Zn4O3S (space group I-42m, #121) by r2SCAN -> √⟨u_c²⟩ of Zn at 298 K 0.098 Å, rms vibrational amplitude of zinc in a direction perpendicular to c at 298 K 0.092 Å, √⟨u_c²⟩ of O at 298 K 0.091 Å, rms vibrational amplitude of oxygen in a direction perpendicular to c at 298 K 0.085 Å, √⟨u_c²⟩ of S at 298 K 0.096 Å, rms vibrational amplitude of sulfur in a direction perpendicular to c at 298 K 0.087 Å